First-principles data

| crystal | space group | functional | cell volume [Å³] | number of formula units Z |
|---|---|---|---|---|
| Y3Al4Ge2 | P-62m | SevenNet-l3i5 (machine-learned potential) | 184.4 | 1 |
| hafnium ditelluride (HfTe2) | #186 | optB88-vdW | 186.8 | 2 |